WC predicts that the (0001) surface of CdSc₃ [P6₃/mmc, no. 194] (13.0 Å thick) has a mean density of states in a window of roughly ±0.2 eV centred on EF of 1.739 states/eV per atom.
WC predicts that CsCl-type AgCd (1.5 GPa) has a mean density of states in a window of roughly ±0.2 eV centred on EF of 0.247 states/eV per atom and an average electron speed at the Fermi level of 14.65 10⁵ m/s.